Computed values

With DD-RSH-CAM, we obtain for a Nb-on-W substitution in Sr3WN4 in Pmn21, no. 31 a (+3/+2) CTL below the CBM of 3.58 eV, a (+2/0) CTL above the VBM of 0.90 eV, a (+2/0) CTL below the CBM of 2.91 eV, a (0/-1) CTL above the VBM of 1.29 eV and a (0/-1) CTL below the CBM of 2.53 eV. Calculations on a N-on-S substitution in Cs3AsS4 in Pnma, no. 62 (4c (0.21, 0.25, 0.75)) with r2SCAN+rVV10 with HSE06 band edges yield a (+2/+1) CTL below the CBM of 3.23 eV, a (+1/0) CTL above the VBM of 1.10 eV and a (+1/0) CTL below the CBM of 2.37 eV.